Formula; Symmetry; Theory; Lowest plasmon [eV]; Plasmonic quality −ε1/ε2 at 633 nm; Sunlight absorbed by an opaque piece [%]; Daylight through a 10 nm film [%]
ZnCu2RhBa4; P-6m2, hexagonal; r2SCAN+rVV10; 6.43; 0.48; 45; 44